Cl6GaIn2Np [R3]; r2SCAN+U; energy above hull: 100 meV/atom; density: 3.80 g/cm³
Ag2CdSeSiTe3 [P1], P1 atomic arrangement with 42% mixed pairs; r2SCAN; mean electron mass: 0.10 electron masses